First-principles data

| Crystal | Symmetry | Functional | Remark | Result |
|---|---|---|---|---|
| rhombohedral Pt3Pd2Ni2 | #160 | DFT (PBE) | - | volume of the conventional unit cell (hexagonal axes) 302.6 Å³; number of formula units Z 3; volume per atom 14.41 Å³ |
| hexagonal CaCrSi | #194 | DFT (PBE) | - | volume of the conventional unit cell (18 atoms) 390.1 Å³; volume per atom 21.67 Å³ |
| tetragonal Ta2Au9Ni | #123 | EAM (force field) | doubtful: it relaxed to a cell whose proportions differ from the given one's by over 8% | volume of the conventional unit cell 202.4 Å³; number of atoms in the cell 12; volume per atom 16.87 Å³ |
| orthorhombic CsZnPO4 | #62 | r²SCAN+rVV10 | - | volume of the conventional unit cell (28 atoms) 456.7 Å³ |
| triclinic Cu4V2O9 | #1 | r2SCAN meta-GGA | - | volume of the conventional unit cell 182.4 Å³; number of atoms in the cell 15 |
| tetragonal CaAl2Po4 | #97 | r2SCAN meta-GGA | - | volume of the conventional unit cell (14 atoms) 485.4 Å³ |
| monoclinic TiSnS4 | #12 | rev-vdW-DF2 | - | volume of the conventional unit cell (12 atoms) 255.0 Å³ |
| orthorhombic Ti2NbNi3Cu3Al3 | #44 | PET-MAD-S 1.6 (machine-learned potential) | - | volume of the conventional unit cell 313.2 Å³; number of formula units Z 2 |
| HfPtNiGa | F-43m | r2SCAN meta-GGA | - | volume of the conventional unit cell (Z = 4) 243.8 Å³ |
| orthorhombic La2NiGe3 | #25 | r2SCAN meta-GGA | - | volume of the conventional unit cell 133.7 Å³; number of formula units Z 1; volume per atom 22.28 Å³ |
| hexagonal Zr6RuSi2 | #189 | r2SCAN meta-GGA | - | volume of the conventional unit cell (9 atoms) 177.4 Å³ |
| BaAuO2 | P63/mmc | DFT (PBEsol) | - | volume of the conventional unit cell 180.6 Å³; number of atoms in the cell 8; volume per atom 22.57 Å³ |
| Hf2Au | I4/mmm | HSE06 hybrid DFT | - | volume of the conventional unit cell 121.9 Å³; number of formula units Z 2 |
| cubic HfNb3N4 | #221 | DFT (PBEsol) | - | volume of the conventional unit cell (Z = 1) 85.55 Å³ |
| alpha-Cs3Sb2Cl9 | #164 | PET-OMat-S (machine-learned potential) | - | volume of the conventional unit cell 504.6 Å³; number of formula units Z 1 |
| LiTiPtGa | F-43m | MACE-MPA-0 (machine-learned potential) | - | volume of the conventional unit cell 231.3 Å³; number of formula units Z 4 |
| monoclinic La2ThScNi4 | #6 | r2SCAN meta-GGA | - | volume of the conventional unit cell (Z = 1) 164.8 Å³; volume per atom 20.60 Å³ |
| monoclinic Ba5In2Bi5 | #12 | r²SCAN+rVV10 | - | volume of the conventional unit cell 936.7 Å³; number of formula units Z 2 |
| orthorhombic Cu2SnS2Se | #36 | DFT (PBEsol) | - | volume of the conventional unit cell (24 atoms) 493.7 Å³; volume per atom 20.57 Å³ |
| orthorhombic LuCu6Al6 | #71 | DFT (PBE) | - | volume of the conventional unit cell (26 atoms) 379.1 Å³ |
| CuAu-ordered In0.5Ga0.5P | #115 | PET-OMAD-S (machine-learned potential) | - | volume of the conventional unit cell 90.68 Å³; number of atoms in the cell 4 |
| hexagonal AlTi2V2N3 | #194 | r2SCAN meta-GGA | - | volume of the conventional unit cell (16 atoms) 172.2 Å³; volume per atom 10.76 Å³ |
| orthorhombic CuInO(PO4) | #62 | r2SCAN meta-GGA | - | volume of the conventional unit cell 379.2 Å³; number of atoms in the cell 32 |
| orthorhombic SrAgCd | #44 | r2SCAN meta-GGA | - | volume of the conventional unit cell (Z = 4) 327.8 Å³; volume per atom 27.32 Å³ |
| monoclinic ZrMoGa3 | #15 | DFT (PBEsol) | - | volume of the conventional unit cell 654.8 Å³; number of atoms in the cell 40 |
| tetragonal Pb4HfTi3O12 | #107 | HSE06 hybrid DFT | - | volume of the conventional unit cell (40 atoms) 544.4 Å³ |
| monoclinic NaAuBaTeSe | #3 | r2SCAN meta-GGA | - | volume of the conventional unit cell (Z = 2) 330.3 Å³ |
| monoclinic NaTl2NpTe4 | #10 | r²SCAN+rVV10 | - | volume of the conventional unit cell 268.8 Å³; number of atoms in the cell 8 |
| Zr4Se3S | I4mm | SOGGA | - | volume of the conventional unit cell 302.2 Å³; number of atoms in the cell 16 |
| MnNbZn6 | P4/mmm | r2SCAN meta-GGA | - | volume of the conventional unit cell 114.7 Å³; number of formula units Z 1; volume per atom 14.34 Å³ |
| tetragonal Cr4Ga | #87 | vdW-DF3-opt1 | - | volume of the conventional unit cell (10 atoms) 116.7 Å³ |
| orthorhombic BaCrSe3 | #20 | r²SCAN+rVV10 | - | volume of the conventional unit cell 496.2 Å³; number of atoms in the cell 20; volume per atom 24.81 Å³ |